{"formula": "TiTaSi2", "sg": "P4/mmm", "xc": "LDA", "unit-cell volume (Z = 1) [Å³]": 63.68}
{"formula": "orthorhombic Cu2InLa2", "sg": "Immm", "xc": "GGA-PBEsol", "conventional cell volume (10 atoms) [Å³]": 228.3}
{"formula": "orthorhombic Ag3Al10Cu2Pt", "sg": "Amm2", "xc": "PET-MAD-S 1.6 (machine-learned potential)", "volume of the unit cell (Z = 2) [Å³]": 486.3}
{"formula": "monoclinic AlB4N3P2", "sg": "Cm", "xc": "r²SCAN", "cell volume V [Å³]": 179.1, "number of atoms in the cell": 20}
{"formula": "CaZn3SeTe3", "sg": "R3m", "xc": "GGA-PBEsol", "unit-cell volume (hexagonal axes, 24 atoms) [Å³]": 709.0, "volume per atom [Å³]": 29.54}
{"formula": "tetragonal Cu2Pd3Rh", "sg": "P4/mmm", "xc": "r²SCAN", "unit cell volume (6 atoms) [Å³]": 82.02}
{"formula": "Hf2NbVO8F2", "sg": "Cm", "xc": "GGA-PBEsol", "volume of the conventional unit cell [Å³]": 466.6, "number of atoms in the cell": 28, "volume per atom [Å³]": 16.66}
{"formula": "CdCo3O4", "sg": "P3m1", "xc": "GGA-PBE", "cell volume [Å³]": 103.5, "number of atoms in the cell": 8, "volume per atom [Å³]": 12.94}
{"formula": "orthorhombic potassium trichloride", "sg": "Pnnm", "xc": "r2SCAN+rVV10", "unit-cell volume (Z = 2) [Å³]": 225.0}
{"formula": "triclinic Ba2GeSiTe6", "sg": "P1", "xc": "r²SCAN", "cell volume [Å³]": 381.4, "number of formula units Z": 1}
{"formula": "orthorhombic GaN4ScY2", "sg": "Fmmm", "xc": "r²SCAN", "unit cell volume [Å³]": 810.3, "number of formula units Z": 8, "volume per atom [Å³]": 12.66}
{"formula": "tetragonal ordered PbZr0.5Ti0.5O3", "sg": "P4/mmm", "xc": "SevenNet-l3i5 (machine-learned potential)", "unit cell volume (10 atoms) [Å³]": 138.0}
{"formula": "triclinic C2FNO", "sg": "P-1", "xc": "HSE06+D3", "unit cell volume (10 atoms) [Å³]": 157.8}
{"formula": "monoclinic Bi8InLiTe14", "sg": "P2/m", "xc": "PET-OMat-S+D3(BJ) (machine-learned potential)", "unit cell volume [Å³]": 773.9, "number of formula units Z": 1}
{"formula": "orthorhombic BrCs2F3Pd", "sg": "Amm2", "xc": "r2SCAN+rVV10", "volume of the conventional unit cell (14 atoms) [Å³]": 347.6}
{"formula": "monoclinic GeN4Si2", "sg": "P21/m", "xc": "GGA-PBEsol", "unit cell volume (Z = 2) [Å³]": 155.1, "volume per atom [Å³]": 11.08}
{"formula": "tetragonal As3GaPt4Sr2", "sg": "P-4m2", "xc": "r²SCAN", "cell volume V [Å³]": 198.4, "number of atoms in the cell": 10, "volume per atom [Å³]": 19.84}
{"formula": "orthorhombic AsCaLi", "sg": "Pnma", "xc": "r²SCAN", "unit cell volume [Å³]": 245.6, "number of atoms in the cell": 12, "volume per atom [Å³]": 20.47}
{"formula": "rhombohedral Cu3Y2Zn14", "sg": "R-3m", "xc": "r²SCAN", "unit-cell volume (hexagonal axes, Z = 3) [Å³]": 855.0}
{"formula": "Pd3Te2", "sg": "Cmcm", "xc": "r²SCAN", "volume of the unit cell [Å³]": 396.8, "number of formula units Z": 4}
{"formula": "monoclinic Cu3Pd4Ti2", "sg": "C2/m", "xc": "r²SCAN", "unit-cell volume [Å³]": 248.9, "number of formula units Z": 2}
{"formula": "tetragonal CGeSi2", "sg": "P-4m2", "xc": "GGA-PBEsol", "cell volume V (Z = 2) [Å³]": 119.7}
{"formula": "tetragonal ordered NaTa0.5Nb0.5O3", "sg": "P4/mmm", "xc": "SevenNet-0 (machine-learned potential)", "volume of the conventional unit cell [Å³]": 127.6, "number of atoms in the cell": 10}
{"formula": "Cs2KAlCl6", "sg": "Fm-3m", "xc": "GGA-PBEsol", "conventional cell volume (40 atoms) [Å³]": 1176, "volume per atom [Å³]": 29.39}